First-principles data

DFT (PBEsol) gives InGaZnO4 (No. 160) a cell volume (hexagonal axes) of 245.9 Å³ and a number of atoms in the cell of 21.

r2SCAN+U gives MgCrSi4O10 (No. 130) a cell volume (Z = 4) of 771.2 Å³ and a volume per atom of 12.05 Å³.

PBEsol+U gives Pb2TiSnO6 (No. 99) a cell volume (Z = 1) of 130.6 Å³ and a volume per atom of 13.06 Å³.

DFT (r2SCAN) predicts that In2Al4PSb5 (No. 8) has a cell volume (24 atoms) of 712.9 Å³.